Computed values

tetragonal AuIn2SbTe2 [I-4m2, tetragonal]
functional: PET-OMAD-S (machine-learned potential)
volume of the conventional unit cell: 400.9 Å³
number of atoms in the cell: 12

kappa-Ga2O3 [Pna21]
functional: r2SCAN
unit cell volume: 406.0 Å³
number of atoms in the cell: 40
volume per atom: 10.15 Å³

monoclinic ordered Zr0.5Ti0.5O2 [P21/m, monoclinic]
functional: PBEsol
unit cell volume (12 atoms): 128.5 Å³
volume per atom: 10.71 Å³

orthorhombic Ta2Se5 [Pmm2, orthorhombic]
functional: PBEsol
unit cell volume: 357.0 Å³
number of formula units Z: 2

cubic TaTiRh6 [Fm-3m, cubic]
functional: LDA
conventional cell volume: 439.5 Å³
number of atoms in the cell: 32

trigonal SrBiAsO6 [P312, trigonal]
functional: PBEsol
cell volume (9 atoms): 127.8 Å³
volume per atom: 14.20 Å³

half-Heusler DyPtBi
functional: PET-OMat-S (machine-learned potential)
unit-cell volume (12 atoms): 306.1 Å³

monoclinic BaRhNpS3 [P21/m, monoclinic]
functional: r2SCAN
volume of the conventional unit cell (12 atoms): 303.7 Å³
volume per atom: 25.31 Å³

monoclinic Cu16In7RhO32 [C2, monoclinic]
functional: r²SCAN+U
unit-cell volume (112 atoms): 1154 Å³
volume per atom: 10.30 Å³

monoclinic MgAl2SnN4 [Pc, monoclinic]
functional: r2SCAN
unit cell volume: 191.8 Å³
number of formula units Z: 2

rhombohedral ordered Hg0.5Mg0.5Se0.5Te0.5 [R3m, rhombohedral]
functional: PET-OMat-S (machine-learned potential)
unit cell volume (hexagonal axes): 389.3 Å³
number of atoms in the cell: 12

orthorhombic InAl2B2N5 [Imm2, orthorhombic]
functional: PBEsol
unit cell volume: 183.4 Å³
number of atoms in the cell: 20